Computed values

| Crystal | Symmetry | System | Method | Remark | Result |
|---|---|---|---|---|---|
| Re-Fe compound Re$_5$Fe$_3$ | Cmmm | - | LDA | - | enthalpy of formation 0.00 eV atom⁻¹ |
| Ta-Ru compound Ta$_5$Ru | Cmmm | - | r2SCAN+SOC | - | enthalpy of formation -0.20 eV atom⁻¹ |
| BaSnO$_3$(110) with a BiInO$_3$(010) overlayer, lattice match 2 | - | - | r2SCAN+rVV10 | - | separation work 2.58 J m-2; minimum atom–atom distance between film and substrate 2.09 Å; interface dipole potential step ΔV -0.0817 eV |
| Cs4SnGe8 | I4mm | - | r2SCAN | - | cell volume per atom 38.7 Å³/atom |
| magnesium nickel phosphide (MgNiP) | Pnma | - | r2SCAN | - | proportion of the positive part of the thermal expansion coefficient α at 300 K cancelled by phonons with Grüneisen parameter γ < 0, from the r2SCAN functional 0.00 %; direction-averaged CLTE at 300 K (full QHA with r2SCAN) 16.7 ppm/K; isentropic pressure derivative of temperature (∂T/∂p)_S at 300 K (r2SCAN meta-GGA) 4.85 K/GPa |
| Sc-Hf-Au compound ScHfAu$_4$ | P4/mmm | - | r2SCAN | - | density ρ 15.29 g/cc; energy relative to competing phases 8 meV per atom; cohesive energy per atom 4.77 eV atom⁻¹; DOS(E$_F$) 0.22 per eV per atom |
| SrGeOS | Pbcm | - | r2SCAN | - | c$_V$(298 K) 0.424 J/g·K |
| Ce-Os-Pb compound Ce$_6$Os$_2$Pb | C2/m | - | r2SCAN | - | ρλ along the worst axis 34.5 ×10⁻¹⁶ Ω m²; transport spin polarization -50 % |
| Cs2Ni3S4 | Fmmm | - | derived from r2SCAN and from the RPA on formation and cohesion (on r2SCAN's orbitals) | - | RPA formation energy minus that of the density functional 0.05 eV atom⁻¹ |
| Sc-Mg-Cu-Ga compound ScMgCu$_2$Ga$_2$ | P$\bar{3}$m1 | - | r2SCAN | - | modulus of rigidity (G) 51.1 GPa; elastic modulus 128 GPa; negative ratio of transverse to axial strain 0.25; density ρ 5.81 g/cc; B 81.1 GPa; universal anisotropy index A^U 0.55 |
| potassium thallium rhenium fluoride (KTl$_2$ReF$_8$) | P2/m | - | HSE06 | - | calculated minimum vertical gap between the valence and conduction bands 1.64 eV |
| Ti-Ni compound Ti$_2$Ni | Fd$\bar{3}$m | (111) surface plane, terminated by 3 Ti over Ni | r2SCAN | - | vacuum work function 3.20 eV |
| Sn$_5$S$_2$Se$_2$Te | R3m | at 2 GPa | PBEsol | - | cell volume per atom 25.2 Å³/atom |
| Mg$_2$MnSbO$_6$ | P2$_1$/m | - | r2SCAN+U | - | electron DOS effective mass 3.6 m_e; N$_c$ at 300 K 1.7e+20 per cm³; spacing of the two lowest conduction bands in the spin channel of the CBM 1.33 eV; hole eff. mass 4.3 m_e; hole DOS effective mass 4.8 m_e; effective DOS N$_v$ (T = 300 K) 2.6e+20 per cm³ |
| Sc-Hf-Au compound ScHfAu$_2$ | P4/mmm | - | r2SCAN | - | calculated band gap including spin-orbit coupling 0.00 eV |
| barium thiosilicate | P2$_1$/c | - | r2SCAN+rVV10 | - | enthalpy of formation -1.89 eV atom⁻¹ |
| Ni-Ir-Pt compound Ni$_2$IrPt$_2$ | C2/m | - | r2SCAN+rVV10, from the optical spectrum | - | free-carrier plasma frequency ω$_p$ 5.00 eV |
| gold indium phosphide (AuInP$_2$) | C2/m | - | r2SCAN | metallic, and in good metals electrons carry most of the heat | B/G 1.76; longitudinal sound velocity v$_L$ 3.91 km s⁻¹; transverse sound velocity 2.22 km s⁻¹; average acoustic velocity 2.47 km s⁻¹; Debye temp. 268 K; minimum lattice thermal conductivity 0.62 W/mK |
| AgIn$_5$Se$_8$(001)/SiGe(110) heterojunction | - | - | r2SCAN+rVV10 with HSE06 band edges | - | VBO (AgIn$_5$Se$_8$ relative to SiGe) -0.280 eV; CBO (AgIn$_5$Se$_8$ relative to SiGe) -0.107 eV |
| Sc2HfO5 | Cmcm | - | r2SCAN | - | wavenumber of the lowest-lying optical phonon at the Brillouin zone centre (negative if imaginary) 90.34 cm-1; Tr(κ$_L$)/3 at 300 K 12.08 W/mK; orientation-averaged phonon thermal conductivity at 300 K for isotopically pure material 12.11 W/mK |
| Ti-Pt-Hg compound TiPtHg | P4/nmm | +2.4% shear strain between [100] and [001] | PBEsol | - | wavenumber of the lowest-lying optical phonon at the Brillouin zone centre (negative if imaginary) 47.64 cm-1 |
| orthorhombic germanium monosulfide | Pnma | +4.5% shear strain between [010] and [100] | r2SCAN+rVV10 | - | mean nearest-neighbour (NN) spacing 2.423 Å; shortest S–neighbor distance in the first coordination shell 2.423 Å; maximum first-shell S–neighbour separation r$_{max}$ 2.437 Å |
| La-Sc-Ga compound LaScGa | P4/nmm | - | r2SCAN | - | DOS at the Fermi level 0.36 per eV per atom |
| Cs-Zn-Sn compound Cs$_2$ZnSn | Cmcm | - | r2SCAN shifted to the HSE06 gap | - | real part of the refractive index for E ∥ a at 589 nm 2.91; b-axis refractive index at 589 nm 3.97; RI at 589 nm (along c) 4.09 |